According to HSE06 hybrid DFT, SbH3SO4F6 [P-1] has a theoretical bandgap of 6.77 eV.

At the r²SCAN+rVV10 and HSE06 level, (O₂)SnF₅ [C2] shows a maximum longitudinal piezoelectric coefficient e_33* of 0.26 C/m², an absolute hydrostatic piezoelectric constant d_h of 5.3 pC/N and a maximum effective transverse piezoelectric coefficient e_31,f of 0.75 C/m².

According to GFN1-xTB (tight binding), TiRh₇ [Fm3̄m] has a lowest optical-branch frequency at the BZ center (negative for an imaginary mode) of 103.4 cm^-1.

According to DFT (PBEsol), Sn2CdS3 [Cmmm] (Cmmm order) has a mean atomic volume of 22.3 Å3/atom.

At the r²SCAN+rVV10 level, AgMgZn2Se4 [I-42m] (remark: elastically unstable) shows a second-order elastic constant C11 of 54.0 GPa, a second-order elastic constant C12 of 61.0 GPa, a second-order elastic constant C13 of 54.9 GPa, a second-order elastic constant C33 of 83.1 GPa, a second-order elastic constant C44 of 18.1 GPa and a second-order elastic constant C66 of 11.2 GPa.

According to r2SCAN meta-GGA, BaPd₂Sn [Pmmn] has a second-order elastic constant C11 of 124 GPa, a second-order elastic constant C12 of 38.1 GPa, a second-order elastic constant C13 of 33.1 GPa, a second-order elastic constant C22 of 75.0 GPa, a second-order elastic constant C23 of 37.3 GPa and a second-order elastic constant C33 of 73.4 GPa.

At the r²SCAN+rVV10 level, Fm3̄m TiC(100) on a P6₃/mmc Ru(101̄0) substrate shows an interfacial work of separation of 3.89 J/m², a shortest interatomic distance across the interface of 1.99 Å and a contact potential difference Φ(TiC) − Φ(Ru) of -0.226 eV.

According to r2SCAN meta-GGA, CeRu₂Ge₂ [I4/mmm] has an ε_2^inter(0.5 eV) of 38, an ε_2^inter(0.75 eV) of 39, an ε_2^inter(1 eV) of 35, an ε_2^inter(1.25 eV) of 19, an ε_2^inter(1.5 eV) of 18 and an ε_2^inter(2 eV) of 19.

At the r2SCAN meta-GGA level, Ni₃Rh₂ [R3̄m] shows a reflectance at 450 nm of 74 %, a reflectance at 550 nm of 73 %, a reflectance at 633 nm of 73 % and a reflectance at 650 nm of 73 %.

According to r2SCAN meta-GGA, Ca4PtAu3 [Pmm2] has a ⟨q_Bader⟩(Ca) of 1.40 e, a ⟨q_Bader⟩(Pt) of -1.60 e and a ⟨q_Bader⟩(Au) of -1.34 e.

According to HSE06 hybrid DFT, Ni3Li [Pmm2] (remark: doubtful: it includes the strain energy of another functional's geometry) has a formation energy from the elements of -0.05 eV per atom.

At the r²SCAN+U level, BaCoF₅ [C2/m] shows a shear modulus of 32.2 GPa, a Young's modulus (Y) of 82.2 GPa, a Poisson ratio (ν) of 0.28, a crystallographic density D_x of 5.03 g/cc, a bulk modulus of 58.2 GPa and a universal elastic anisotropy index of 1.9.